First-principles data

At the r2SCAN+rVV10 level, NaAgHgBr4 [Imma] shows a distance to the convex hull of 31 meV/atom, a cohesive energy per atom of 2.41 eV/atom, a theoretical density of 5.34 g/cc and a ΔHf (incl. SOC) of -0.836 eV/atom.
According to r²SCAN, K2Ca6Si4O15 [P2/c] has a distance to the convex hull of 0.0 meV/atom, a cohesive energy per atom of 5.95 eV/atom and a theoretical density of 3.17 g/cc.
According to r²SCAN, AcSi3N5 [P212121] has a distance to the convex hull of 0.0 meV/atom, a cohesive energy per atom of 6.08 eV/atom, a theoretical density of 5.74 g/cc and a ΔHf (incl. SOC) of -1.473 eV/atom.
According to r2SCAN+rVV10, KNaPdCl6 [P312] has a distance to the convex hull of 78 meV/atom, a cohesive energy per atom of 2.91 eV/atom and a theoretical density of 2.54 g/cc.
According to r2SCAN+rVV10, CsRbGa2Br8 [R-3] has a distance to the convex hull of 11 meV/atom, a cohesive energy per atom of 3.01 eV/atom and a theoretical density of 3.82 g/cc.
At the r2SCAN+U+rVV10 level, Rb2MnGeI6 [P1, No. 1] shows a distance to the convex hull of 40 meV/atom, a theoretical density of 4.16 g/cc and a ΔHf (incl. SOC) of -0.990 eV/atom.
According to r2SCAN+U+rVV10, MgNiCo5O12 [P1, No. 1] has a distance to the convex hull of 139 meV/atom and a theoretical density of 5.11 g/cc.
According to r2SCAN+rVV10, ordered Cs0.25Rb0.75Br [Pm-3m, No. 221] has a distance to the convex hull of 24 meV/atom, a cohesive energy per atom of 3.13 eV/atom and a theoretical density of 3.49 g/cc.
At the r²SCAN level, RbKCuF6 [P312, No. 149] shows a distance to the convex hull of 83 meV/atom, a cohesive energy per atom of 3.32 eV/atom and a theoretical density of 2.91 g/cc.
According to r2SCAN+rVV10, C14H28N12O10 [P-1, No. 2] has a distance to the convex hull of 69 meV/atom, a cohesive energy per atom of 4.59 eV/atom and a theoretical density of 1.71 g/cc.
According to r2SCAN+U, NaPuO2(CO3) [P63/mmc, No. 194] has a distance to the convex hull of 13 meV/atom and a theoretical density of 5.84 g/cc.
According to r2SCAN+rVV10, Ba6RhSe2I3 [C2/m, No. 12] has a distance to the convex hull of 8 meV/atom, a cohesive energy per atom of 4.08 eV/atom, a theoretical density of 5.14 g/cc and a ΔHf (incl. SOC) of -1.660 eV/atom.
At the r2SCAN+rVV10 level, Hg4SiSe6 [Cc, No. 9] shows a distance to the convex hull of 6 meV/atom, a cohesive energy per atom of 2.50 eV/atom, a theoretical density of 7.49 g/cc and a ΔHf (incl. SOC) of -0.327 eV/atom.
At the r2SCAN+U level, MgZnMn2O6 [R3, No. 146] shows a distance to the convex hull of 2 meV/atom and a theoretical density of 5.05 g/cc.
At the r2SCAN+U level, Rb2ScPu3O12 [C2/m, No. 12] shows a distance to the convex hull of 101 meV/atom and a theoretical density of 5.91 g/cc.
At the r²SCAN level, LiAgTcF6 [P-31c, No. 163] shows a distance to the convex hull of 12 meV/atom, a cohesive energy per atom of 4.15 eV/atom and a theoretical density of 4.38 g/cc.